With r2SCAN meta-GGA, we obtain for Au4Ga3Sb3 (P3m1, no. 156) a unit cell volume (Z = 1) of 221.2 Å³.
With MS1, we obtain for ordered AlSb0.625As0.375 (R3, no. 146) a unit cell volume (hexagonal axes) of 1191 Å³ and a number of atoms in the cell of 48.
With PET-MAD-S 1.6 (machine-learned potential), we obtain for Li2MgGa (P6_3/mmc, no. 194) a unit cell volume (Z = 2) of 151.1 Å³.
With r²SCAN+D4, we obtain for Rb3Ta2AsS11 (Cc, no. 9) a unit cell volume of 1791 Å³, a number of atoms in the cell of 68 and a volume per atom of 26.34 Å³.
Calculations on YRuGa (P-62m, no. 189) with HISS yield a unit cell volume of 164.2 Å³, a number of formula units Z of 3 and a volume per atom of 18.24 Å³.
With r2SCAN meta-GGA, we obtain for BaSrCaFeO6 (I-4m2) a unit cell volume of 269.7 Å³ and a number of formula units Z of 2.
With PET-OMat-S (machine-learned potential), we obtain for Fe2CoNi (P4/mmm, no. 123) a unit cell volume (Z = 1) of 45.80 Å³.
With r²SCAN+D4, we obtain for TiNbTe4 (Cmcm, no. 63) a unit cell volume of 3986 Å³ and a number of formula units Z of 24.
Calculations on Na13Hg5 (I4/m, no. 87) with GGA-PBE yield a unit cell volume of 1076 Å³ and a number of formula units Z of 2.
Calculations on Y2PdZnO6 (R-3) with BEEF-vdW yield a unit cell volume (hexagonal axes, Z = 3) of 369.9 Å³.
Calculations on alpha-selenium dioxide with CHGNet 0.3.0+D3(BJ) (machine-learned potential) yield a unit cell volume of 350.2 Å³ and a number of atoms in the cell of 24.
With r2SCAN meta-GGA, we obtain for AlB2-type uranium diboride a unit cell volume of 33.45 Å³ and a number of formula units Z of 1.
Calculations on MnFe6 (P-6m2, no. 187) with r2SCAN meta-GGA yield a unit cell volume of 86.94 Å³, a number of atoms in the cell of 7 and a volume per atom of 12.42 Å³.
With r²SCAN+U, we obtain for CaBiMnO5 (P2_1/c, no. 14) a unit cell volume of 502.7 Å³ and a number of formula units Z of 4.
With rVV10, we obtain for C4H4N6S5 (P2_1/c, no. 14) a unit cell volume (Z = 4) of 958.1 Å³.
With r2SCAN meta-GGA, we obtain for copper(II) fluoride (P2_1/c, no. 14) a unit cell volume of 138.8 Å³, a number of atoms in the cell of 12 and a volume per atom of 11.57 Å³.